HSE06@PBE gives the (110) surface of SnSeS in Imma (10.6 Å film) a surface ionization energy of 6.36 eV.

r2SCAN+rVV10 gives AcN (112̄0) in P6₃mc a surface ionization energy of 1.86 eV.

r2SCAN+rVV10 predicts that the (001) surface of TlPb2Cl2F5 in C2/m has a surface ionization energy of 6.81 eV.

LDA gives a two-dimensional crystal of ordered InSe₀.₅S₀.₅ in R3m (4-layer stack) (remark: doubtful) a surface ionization energy of 6.08 eV.

r2SCAN+rVV10 predicts that BiCuTe₂ (0001) in P3̄m1 has a surface ionization energy of 4.78 eV.

LDA predicts that a two-dimensional crystal of ordered WS₁.₂₅Se₀.₇₅ in Cm (layer count 1) (remark: doubtful) has a surface ionization energy of 5.55 eV.

LDA predicts that a two-dimensional crystal of WSTe (bilayer, parallel stacking, S over W) (remark: doubtful) has an ionization potential of 3.44 eV.

PBEsol gives rock salt ScN (110) (9.6 Å slab) a surface ionization energy of 3.01 eV.

r2SCAN gives rhombohedral perovskite LaGaO₃ (101̄4) a surface ionization energy of 6.43 eV.

r2SCAN gives the (100) surface plane of N-melilite (Y₂Si₃N₄O₃) (3.8 Å slab) a surface ionization energy of 5.19 eV.

r2SCAN+D3(BJ) gives a two-dimensional crystal of ordered SnS₀.₅SeTe₀.₅ in Pm (layer count 1) (remark: doubtful) a surface ionization energy of 5.74 eV.

PBEsol gives a two-dimensional crystal of ordered BiSbSe₀.₅Te₂.₅ an ionization potential of 5.15 eV.

rSCAN gives a two-dimensional crystal of PtTeS an ionization potential of 5.15 eV.

HSE06@PBE predicts that a two-dimensional crystal of SnPt₂S₂Se₄ in C2 (layer count 1) has a surface ionization energy of 6.46 eV.

r2SCAN+rVV10 gives the (10-14) surface of Sr2CuO2Cl in R-3m a surface ionization energy of 3.69 eV.

LDA gives the (110) surface of zinc-blende GaN in F-43m (6.3 Å film) a surface ionization energy of 6.07 eV. In the lab, GaN (P63mc) shows a surface ionisation energy of 7.5 eV (p-type; sum of electron affinity and band gap).

vdW-DF-cx predicts that a two-dimensional crystal of SnO in Pbcm (layer count 1) has a surface ionization energy of 4.86 eV. Experimentally, SnO (P4/nmm) has a surface ionisation energy of 4.65 eV (film, p-type, measured in air, photoelectron spectroscopy in air).

PBE+D3(BJ) gives a two-dimensional crystal of MoS₂ (bilayer, 180° twist, S above a hollow site) an ionization potential of 5.43 eV.

PBE+D3(BJ) gives rock salt LiCl (110) (20.0 Å slab) a surface ionization energy of 6.78 eV.

PBEsol gives a two-dimensional crystal of PdPtCl₄ (remark: doubtful) an ionization potential of 6.32 eV.

PBE predicts that a two-dimensional crystal of ZrSSe (at the lattice parameters of SnSSe) (remark: doubtful) has an ionization potential of 5.99 eV.

LAK gives a two-dimensional crystal of PbO (uniaxial strain εxx = +2%, x ∥ shortest lattice vector) (remark: doubtful: the cell isn't fully relaxed) an ionization potential of 4.72 eV.

PBE0@PBE predicts that a sheet of WO2 (two layers, parallel, O over a hollow) has an ionization potential of 6.94 eV.

MS2 gives a (010) slab of SiCO₄ (approximately 8 Å thick, indexed in the ordered unit cell, with Te on the outermost O sites) an ionization potential of 5.54 eV.